| crystal | space group | system | measured | method | remark | result |
|---|---|---|---|---|---|---|
| TbDyS2Cl2 | Pmm2 | - | - | r2SCAN+rVV10 | 4f levels left out | energy above hull (E_hull) 27 meV/atom; D_calc 4.77 g/cm^3 |
| monoclinic ordered Zr0.5Ti0.5Mn2 | C2/m | - | - | r2SCAN | - | Vzz(Zr) -2.53 ×10²¹ V/m²; asymmetry parameter η of the Zr EFG tensor 0.36; magnitude of the Zr quadrupole coupling constant 10.7 MHz; position of the highest-frequency peak in the zirconium NQR spectrum 3.15 MHz; Vzz(Ti) -1.18 ×10²¹ V/m²; asymmetry parameter η of the Ti EFG tensor 0.71 |
| monoclinic Ga1 Na1 P3 Sr2 | C2/m | - | - | r2SCAN | - | volume 24.0 A^3/atom |
| Ag3SbSe4 | Pmn21 | Si on Sb's site, in the growth that favours it most | - | r2SCAN+rVV10 with HSE06 band edges | - | formation energy with the Fermi level at midgap 0.31 eV |
| orthorhombic Al3 Pt1 Rh1 Ru1 | Amm2 | neutral vacancy on the Al sublattice (VAl) (next to 6 Al, 2 Pt, 4 Rh and 2 Ru), vs. pure elements, 24 atoms/cell | - | r2SCAN-L | doubtful: it includes the strain energy of another functional's geometry | E_form 2.42 eV |
| tetragonal N2 Ni1 Rb1 | P4/mmm | spin-orbit: if heavy | - | linear response in r2SCAN | - | electron-phonon interaction constant λ 0.17 |
| triclinic C13H8BBr9N6Pd | P-1 | - | - | r2SCAN+rVV10 | - | heat of formation 0.10 eV atom⁻¹ |
| tetragonal Ag2 Mg1 S4 Si1 | I-4 | temperature: 300 K | - | r2SCAN | - | wavenumber below which vibrational modes carry 50% of the heat current 38 cm^-1; wavenumber below which vibrational modes carry 90% of the heat current 225 cm^-1 |
| cubic Ba4 Cr1 O12 Sn3 | Im-3m | - | - | r2SCAN+U | - | electron effective mass mn* (density of states) 5.7 m_0; effective density of states for electrons at room temperature 3.4e+20 per cm³; energy difference from the first conduction band to the next with the same spin 1.78 eV; energy of the opposite-spin conduction band minimum above the CBM 1.72 eV; mh* 3.5 m_0; mdh* 3.4 m_0 |
| cubic Fe4 Pt1 W1 | F-43m | - | - | r2SCAN | - | average QTAIM charge of W 0.63 e; average QTAIM charge of Fe 0.10 e; average QTAIM charge of Pt -1.02 e |
| orthorhombic Mo1 Rh1 Ru1 W1 | Pmmm | - | - | r2SCAN | - | average QTAIM charge of W 0.65 e; average QTAIM charge of Mo 0.65 e; average QTAIM charge of Ru -0.53 e; average QTAIM charge of Rh -0.77 e |
| hexagonal Pb1 Se2 Ta1 | P-6m2 | - | - | r2SCAN | - | total DOS at the Fermi energy calculated with SOC 0.43 per eV per atom |
| rhombohedral As3 Au1 La8 Te4 | R-3m | - | - | r2SCAN+rVV10 | - | calculated Eg (with SOC) 0.00 eV |
| tetragonal ordered Hf0.5Zr1.5Pd | P4mm | - | - | r2SCAN | - | volume 19.8 A^3/atom |
| tetragonal Cu8 Si1 | I4/mmm | - | - | r2SCAN | - | resistivity–mean free path product along the worst axis 9.21 ×10⁻¹⁶ Ω m² |
| monoclinic ordered Cd0.4Hg0.6S0.2Te0.8 | Cm | - | - | PBEsol | - | lowest zone-center optical phonon frequency (negative if imaginary) 19.70 cm^-1 |
| Pd4AlSi | Pnma | - | - | r2SCAN | - | Vzz(Al) 0.94 ×10²¹ V/m²; asymmetry parameter η of the Al EFG tensor 0.11; magnitude of the Al quadrupole coupling constant 3.33 MHz; position of the highest-frequency peak in the aluminum NQR spectrum 0.997 MHz; Vzz(Si) -2.03 ×10²¹ V/m²; asymmetry parameter η of the Si EFG tensor 0.88 |
| SiC | P3m1 | - | SiC (β, cubic, F-43m): formation enthalpy = -65.3 kJ/mol (298 K) | WC | doubtful: it includes the strain energy of another functional's geometry | heat of formation 0.49 eV atom⁻¹ |
| Fe6CoGe | R-3m | - | - | r2SCAN + spin-orbit coupling | - | orbital magnetic moment of cobalt with spins along c 0.065 Bohr magnetons; orbital contribution to the Co magnetic moment with spins oriented along the a axis 0.066 Bohr magnetons |
| monoclinic Cr1 I5 Rb2 | Cm | - | - | r2SCAN+U+rVV10 | - | VB1–VB2 splitting in the spin channel of the VBM 0.00 eV |
| triclinic As3 Ga4 In2 N2 Sb1 | P1 | - | - | PBEsol | - | heat of formation -0.16 eV atom⁻¹ |
| trigonal Br9 Cs3 Li2 Pu1 | P-3m1 | - | - | r2SCAN+rVV10 | - | calculated minimum direct band gap 0.54 eV; calculated Eg (with SOC) 0.64 eV |
| junction between In0.75Ga0.25As0.75Sb0.25 and InPSb (Sb fraction 0.3125) grown on GaSb(001) | - | - | - | HSE06 + spin-orbit coupling | - | valence band offset ΔEv (positive if lower in InP0.6875Sb0.3125) 0.086 eV |
| LaCrO3(001) on cubic LaAlO3(110) | - | - | - | r2SCAN+rVV10 with HSE06 band edges | - | valence band offset ΔEv (positive if lower in LaAlO3) 0.950 eV; conduction band offset ΔEc (positive if lower in LaAlO3) 0.488 eV |